DFT results

Y<sub>3</sub>Ni<sub>4</sub>Ga<sub>4</sub> [I-43m] by DFT-r2SCAN → E_above_hull 51 meV/atom, atomization energy per atom 4.44 eV/atom, DOS at E<sub>F</sub> 0.52 per eV per atom, unrenormalized Sommerfeld coefficient γ<sub>0</sub> 13.5 mJ/(mol K²), density ρ 6.75 g/cm^3
Ca3Au2Ga7 [R-3m] by DFT-r2SCAN → E_above_hull 106 meV/atom, atomization energy per atom 3.24 eV/atom, DOS at E<sub>F</sub> 0.35 per eV per atom, unrenormalized Sommerfeld coefficient γ<sub>0</sub> 9.8 mJ/(mol K²), density ρ 7.06 g/cm^3, spin-orbit-corrected formation energy per atom -0.496 eV/atom